DFT-PBEsol gives TlInZnSiTe4 in I222, orthorhombic (remark: doubtful: differences from other cells or methods may come from unequal k-meshes, smearings or other settings) an ω_max(Γ) of the simulation cell of 331.0 cm-1.
DFT (r2SCAN) predicts that the (100) surface plane of Ni7GaP2 in I4/mmm, tetragonal (3.6 Å film) has a mean distance to the closest neighbouring atom of 2.220 Å, a height difference between the highest and lowest nuclei in the film of 2.107 Å and a shortest interatomic contact of 2.176 Å.